According to PBEsol, AuLiH2 in R-3m has a unit-cell volume (hexagonal axes) of 120.9 Å³, a number of formula units Z of 3 and a volume per atom of 10.07 Å³.

According to rVV10, CuLiCsF4 in P4/mmm has a cell volume (Z = 1) of 112.2 Å³ and a volume per atom of 16.03 Å³.

At the rev-vdW-DF2 level, SnGeSe2 in Cmc21 shows a unit-cell volume (16 atoms) of 410.9 Å³ and a volume per atom of 25.68 Å³.

At the PBEsol level, HfCaN2 in R-3m shows a unit cell volume (hexagonal axes, Z = 3) of 153.0 Å³.

At the r2SCAN level, GeO2 in C2/m shows a volume of the unit cell of 369.9 Å³ and a number of atoms in the cell of 30.

At the r²SCAN+rVV10 level, Cd4RbAs3 in P4/mmm shows a cell volume (Z = 1) of 211.6 Å³.

According to r²SCAN+D3(BJ), Rh2B in Pnma has a unit cell volume (12 atoms) of 135.5 Å³.

At the MACE-MPA-0 (machine-learned potential) level, rock-salt lithium bromide shows a unit cell volume (8 atoms) of 168.9 Å³.

At the r2SCAN level, Na3Dy2B3O9 in Amm2 shows a unit-cell volume (Z = 2) of 373.7 Å³.

At the PET-MAD-S 1.6 (machine-learned potential) level, Mo2AsP in P-6m2 shows a cell volume (4 atoms) of 61.02 Å³.

According to EAM (force field), Cu3Al in Pmm2 (remark: doubtful: it relaxed to a cell whose proportions differ from the given one's by over 8%) has a cell volume (4 atoms) of 52.42 Å³.

According to HSE06+D3(BJ), InSiTe3 in R-3 has a unit cell volume (hexagonal axes) of 868.1 Å³ and a number of formula units Z of 6.